Task: estimate the DFT (r2SCAN) result for Ni2TiSc2 (space group No. 127).
Answer: energy above hull (E_hull) 76 meV/atom, cohesive energy per atom 4.73 eV per atom, total DOS at the Fermi energy 0.99 per eV per atom, band value of the electronic specific heat coefficient 11.70 mJ/(mol K²) and volumetric mass density 5.08 g/cm^3

Q: What does DFT (r2SCAN) give for Ni4PaLi (space group No. 216)?
A: The energy above hull (E_hull) is 0.0 meV/atom, the cohesive energy per atom is 4.77 eV per atom, the total DOS at the Fermi energy is 0.27 per eV per atom, the band value of the electronic specific heat coefficient is 3.84 mJ/(mol K²), the volumetric mass density is 9.86 g/cm^3 and the DFT+SOC formation energy is -0.364 eV per atom.

Q: What does DFT (r2SCAN) give for Mn3Pd12Ga (space group P4/mmm)?
A: The energy above hull (E_hull) is 17 meV/atom, the cohesive energy per atom is 4.24 eV per atom, the total DOS at the Fermi energy is 0.88 per eV per atom, the band value of the electronic specific heat coefficient is 33.0 mJ/(mol K²) and the volumetric mass density is 10.6 g/cm^3.

Q: What does DFT (r2SCAN) give for Mn4GeAs3 (space group No. 25)?
A: The energy above hull (E_hull) is 12 meV/atom, the cohesive energy per atom is 3.54 eV per atom, the total DOS at the Fermi energy is 0.40 per eV per atom, the band value of the electronic specific heat coefficient is 7.60 mJ/(mol K²) and the volumetric mass density is 6.29 g/cm^3.

Q: What does DFT (r2SCAN) give for Mo6CsSe7 (space group No. 148)?
A: The energy above hull (E_hull) is 8 meV/atom, the cohesive energy per atom is 4.48 eV per atom, the total DOS at the Fermi energy is 0.38 per eV per atom, the band value of the electronic specific heat coefficient is 12.5 mJ/(mol K²) and the volumetric mass density is 6.09 g/cm^3.
When it is measured, the density is 6.33 g/cm³ (X-ray density from lattice parameters).

Q: What does DFT (r2SCAN) give for ZnCu2Y5 (space group No. 140)?
A: The energy above hull (E_hull) is 49 meV/atom, the cohesive energy per atom is 3.91 eV per atom, the total DOS at the Fermi energy is 1.15 per eV per atom, the band value of the electronic specific heat coefficient is 21.76 mJ/(mol K²) and the volumetric mass density is 5.40 g/cm^3.

Q: What does DFT (r2SCAN) give for Sr2AlGe3 (space group Fmmm)?
A: The energy above hull (E_hull) is 92 meV/atom, the cohesive energy per atom is 3.63 eV per atom, the total DOS at the Fermi energy is 0.44 per eV per atom, the band value of the electronic specific heat coefficient is 6.18 mJ/(mol K²) and the volumetric mass density is 4.55 g/cm^3.

Task: estimate the DFT (r2SCAN) result for Sc4IrZnGa2 (space group R-3m).
Answer: energy above hull (E_hull) 22 meV/atom, cohesive energy per atom 4.52 eV per atom, total DOS at the Fermi energy 0.42 per eV per atom, band value of the electronic specific heat coefficient 7.84 mJ/(mol K²), volumetric mass density 6.65 g/cm^3 and DFT+SOC formation energy -0.719 eV per atom

Q: What does DFT (r2SCAN) give for In3Pt12Rh (space group No. 123)?
A: The energy above hull (E_hull) is 10 meV/atom, the cohesive energy per atom is 5.37 eV per atom, the total DOS at the Fermi energy is 0.81 per eV per atom, the band value of the electronic specific heat coefficient is 30.6 mJ/(mol K²), the volumetric mass density is 18.21 g/cm^3 and the DFT+SOC formation energy is -0.297 eV per atom.

Q: What does DFT (r2SCAN) give for Fe4LaSi4 (space group No. 87)?
A: The energy above hull (E_hull) is 63 meV/atom, the cohesive energy per atom is 4.93 eV per atom, the total DOS at the Fermi energy is 0.66 per eV per atom, the band value of the electronic specific heat coefficient is 14.13 mJ/(mol K²) and the volumetric mass density is 5.84 g/cm^3.

Task: estimate the r²SCAN+rVV10 result for Ba7Ga4Sb9 (space group Pmmn).
Answer: energy above hull (E_hull) 0.0 meV/atom, cohesive energy per atom 3.61 eV per atom, total DOS at the Fermi energy 0.03 per eV per atom, band value of the electronic specific heat coefficient 1.4 mJ/(mol K²), volumetric mass density 5.54 g/cm^3 and DFT+SOC formation energy -0.969 eV per atom
When it is measured, the density is 5.54 g/cm³ (orthorhombic, experimental, not from X-ray cell).

Task: estimate the DFT (r2SCAN) result for Ga4InZn3La2 (space group No. 115).
Answer: energy above hull (E_hull) 13 meV/atom, cohesive energy per atom 3.17 eV per atom, total DOS at the Fermi energy 0.27 per eV per atom, band value of the electronic specific heat coefficient 6.4 mJ/(mol K²) and volumetric mass density 7.06 g/cm^3

Task: estimate the r²SCAN+rVV10 result for Bi2CdBaKCs (space group No. 26).
Answer: energy above hull (E_hull) 28 meV/atom, cohesive energy per atom 2.40 eV per atom, total DOS at the Fermi energy 0.008 per eV per atom, band value of the electronic specific heat coefficient 0.114 mJ/(mol K²), volumetric mass density 5.73 g/cm^3 and DFT+SOC formation energy -0.672 eV per atom

Task: estimate the DFT (r2SCAN) result for AlRh5Fe2 (space group No. 55).
Answer: energy above hull (E_hull) 51 meV/atom, cohesive energy per atom 5.39 eV per atom, total DOS at the Fermi energy 0.58 per eV per atom, band value of the electronic specific heat coefficient 10.96 mJ/(mol K²) and volumetric mass density 10.05 g/cm^3

Task: estimate the DFT (r2SCAN) result for Rh3NiY2Ge4 (space group No. 115).
Answer: energy above hull (E_hull) 80 meV/atom, cohesive energy per atom 5.29 eV per atom, total DOS at the Fermi energy 0.55 per eV per atom, band value of the electronic specific heat coefficient 12.9 mJ/(mol K²) and volumetric mass density 8.05 g/cm^3

Task: estimate the DFT (r2SCAN) result for Zn3Hf (space group No. 221).
Answer: energy above hull (E_hull) 26 meV/atom, cohesive energy per atom 2.91 eV per atom, total DOS at the Fermi energy 0.57 per eV per atom, band value of the electronic specific heat coefficient 5.36 mJ/(mol K²), volumetric mass density 9.74 g/cm^3 and DFT+SOC formation energy -0.215 eV per atom